Calculated properties

Ga2GeSe in I-42d | the RPA on a reaction (on r2SCAN's orbitals) | energy given off on taking up O2 by the RPA 7.13 eV per molecule